First-principles data

Crystal	Method	ΔEc (Si0.625Ge0.375 relative to Ge) [eV]	ΔEv (Ge relative to Si0.625Ge0.375) [eV]	Calculated band gap Eg of Ge [eV]	Calculated band gap Eg of Si0.625Ge0.375 [eV]
Ge–SiGe (37.5% Ge) heterointerface, (001) orientation, at the in-plane lattice constant of Si0.375Ge0.625	HSE06 + spin-orbit coupling	-0.387	0.542	0.695	0.849